Computed values

Within r²SCAN, Sc2TiCo2 (Immm) is found to have a cell volume of 163.9 Å³ and a number of formula units Z of 2.

Au (Im-3m) was studied in MACE-MPA-0 (machine-learned potential), where its cell volume (2 atoms) equals 36.42 Å³.

GaAl2PAs2 (Immm) was studied in GFN1-xTB (tight binding), where its volume of the conventional unit cell equals 208.6 Å³ and its number of atoms in the cell equals 12.

Cs4Br3I (Cmmm) was studied in r²SCAN, where its volume of the conventional unit cell (16 atoms) equals 823.5 Å³.

Within r²SCAN, Ba4Nb4O11 (P4/mmm) is found to have a unit cell volume of 275.5 Å³ and a number of atoms in the cell of 19.

KPt3Cu2 (P6/mmm) was studied in r²SCAN, where its unit cell volume equals 103.8 Å³, its number of formula units Z equals 1 and its volume per atom equals 17.30 Å³.

Within r²SCAN+rVV10, Y2Th4Ni2Zn (Immm) is found to have a unit cell volume (Z = 4) of 909.4 Å³.

TiClF (P6_3/mmc) was studied in SevenNet-l3i5 (machine-learned potential), where its conventional cell volume equals 119.4 Å³ and its number of atoms in the cell equals 6.

Within GGA-PBEsol, ScPtNiCu (Pmmm) is found to have a cell volume V of 54.74 Å³ and a number of atoms in the cell of 4.

Within HSE, Cu2AlGaSe4 (I-4) is found to have a unit-cell volume (16 atoms) of 352.8 Å³ and a volume per atom of 22.05 Å³.

Na2SnCl6 (P-31m) was studied in SevenNet-0 (machine-learned potential), where its unit-cell volume equals 240.7 Å³ and its number of formula units Z equals 1.

CdSnAsSb (R3m) was studied in PET-OMat-S (machine-learned potential), where its unit-cell volume (hexagonal axes, 12 atoms) equals 395.5 Å³.

Ba2GaSn2 (Amm2) was studied in r²SCAN, where its unit cell volume equals 344.9 Å³, its number of atoms in the cell equals 10 and its volume per atom equals 34.49 Å³.

perovskite SrHfS3 (Pnma) was studied in GGA-PBEsol, where its cell volume (20 atoms) equals 451.9 Å³.

Within HSE, SnWO4 (I41/a) is found to have a unit-cell volume of 351.4 Å³ and a number of atoms in the cell of 24.

Ba2Sr2Bi2O (I4/mmm) was studied in PBEsol+D3, where its volume of the conventional unit cell (14 atoms) equals 467.0 Å³.

K3Au4Zn5 (Cm) was studied in r²SCAN+rVV10, where its conventional cell volume equals 611.8 Å³ and its number of formula units Z equals 2.

Mo2Ru3 (P-3m1) was studied in GGA-PBEsol, where its volume of the conventional unit cell (Z = 2) equals 141.9 Å³.

Zn3MoO5 (P3) was studied in r²SCAN, where its unit-cell volume (Z = 8) equals 858.2 Å³ and its volume per atom equals 11.92 Å³.

Within r²SCAN+rVV10, LiHfSnP3 (P-3m1) is found to have a cell volume V (Z = 2) of 253.1 Å³.

MgZn2HgTe4 (I-42m) was studied in GGA-PBEsol, where its cell volume equals 491.3 Å³ and its number of formula units Z equals 2.

Within MEAM (force field), L10 FePd is found to have a unit cell volume of 27.30 Å³, a number of atoms in the cell of 2 and a volume per atom of 13.65 Å³.

Within r²SCAN, Ge2ZrTiO6 (Pmm2) is found to have a volume of the conventional unit cell of 133.3 Å³ and a number of formula units Z of 1.

Within GFN1-xTB (tight binding), ZrSi7C8 (P3m1) is found to have a unit-cell volume (16 atoms) of 191.4 Å³.